formula; symmetry; theory; result
NaTl3F6; Fm-3m, No. 225; r2SCAN meta-GGA; "cell volume (Z = 4) 675.2 Å³; volume per atom 16.88 Å³"
GaAlP2; P-4m2, No. 115; DFT (PBE); "cell volume 83.54 Å³; number of atoms in the cell 4; volume per atom 20.89 Å³"
Y7CdF23; Pm, No. 6; r2SCAN meta-GGA; cell volume (31 atoms) 387.5 Å³
ZrTiMo2Si4; Pmm2; r2SCAN meta-GGA; "cell volume 126.2 Å³; number of atoms in the cell 8"
MgAl2O4 spinel; Fd-3m; rigid-ion Morse (force field); "cell volume (Z = 8) 525.9 Å³; volume per atom 9.391 Å³"
cubic perovskite SrNbO3; Pm-3m; CHGNet 0.3.0 (machine-learned potential); "cell volume 68.29 Å³; number of atoms in the cell 5"
Ag7Al; Fmmm; r2SCAN meta-GGA; "cell volume 543.5 Å³; number of atoms in the cell 32"
Co5N8; F-43m, No. 216; DFT (PBEsol); cell volume (52 atoms) 493.6 Å³
ZrWSi; P4/nmm, No. 129; r2SCAN meta-GGA; cell volume (6 atoms) 103.1 Å³
KInTe2; I-4m2; DFT (PBEsol); "cell volume (Z = 2) 284.3 Å³; volume per atom 35.54 Å³"
LaYCN2O2; P3m1, No. 156; HSE06 hybrid DFT; cell volume (Z = 1) 106.4 Å³
alpha-Ti; -; DFT (PBEsol); "cell volume 33.44 Å³; number of atoms in the cell 2; volume per atom 16.72 Å³"
PbSnSe2; P4/mmm; DFT (PBEsol); "cell volume (Z = 1) 109.2 Å³; volume per atom 27.31 Å³"
Mg2HgSTe2; Imm2, No. 44; r2SCAN meta-GGA; cell volume (Z = 2) 366.6 Å³
hexagonal GaP; -; DFT-LDA; "cell volume 80.24 Å³; number of formula units Z 2"
InGa2AlAs4; C2/m; MACE-MPA-0 (machine-learned potential); "cell volume 326.4 Å³; number of formula units Z 2"
Al2B2AsP3; Pm, No. 6; r²SCAN+D3(BJ)+SOC; "cell volume 129.1 Å³; number of formula units Z 1"
Cd4At7Cl; P1, No. 1; r2SCAN meta-GGA; "cell volume 544.2 Å³; number of atoms in the cell 12"
Zr3Te2Se; R32, No. 155; vdW-DF-C09; "cell volume (hexagonal axes) 406.8 Å³; number of formula units Z 3; volume per atom 22.60 Å³"
Ni2NBr; P3m1, No. 156; DFT (PBE); cell volume (Z = 1) 58.23 Å³
Sb4Se3; R-3m, No. 166; r²SCAN+D4; "cell volume (hexagonal axes) 603.3 Å³; number of atoms in the cell 21; volume per atom 28.73 Å³"
TmAlGe; Cmcm, No. 63; r2SCAN meta-GGA; "cell volume 233.5 Å³; number of formula units Z 4; volume per atom 19.46 Å³"
TiSnS2Se2; P-3m1; rVV10; "cell volume 140.4 Å³; number of formula units Z 1"
Zr2FePt3; R-3m, No. 166; DFT (PBEsol); cell volume (hexagonal axes, Z = 3) 294.5 Å³
SrIrPt; Imma; r2SCAN meta-GGA; "cell volume 232.7 Å³; number of formula units Z 4"
Zn2SSe; P3m1; DFT-LDA; cell volume (4 atoms) 80.61 Å³
Ta4V6GeSi; P-3m1; PET-OMAD-S (machine-learned potential); "cell volume 173.1 Å³; number of atoms in the cell 12"
GeSi2O6; C2, No. 5; rigid-ion Morse (force field); "cell volume (Z = 2) 247.3 Å³; volume per atom 13.74 Å³"
Pb2CdSn2Te5; P4mm, No. 99; PET-MAD-S 1.6 (machine-learned potential); cell volume (Z = 1) 320.1 Å³
Cu2Mg(PO4)2; P1; r²SCAN+U; cell volume (Z = 1) 142.0 Å³
Li7GdAg2; C2/m; r2SCAN meta-GGA; cell volume (Z = 4) 795.2 Å³
cubic double perovskite Ba2MgWO6; -; RPBE; "cell volume 563.6 Å³; number of formula units Z 4"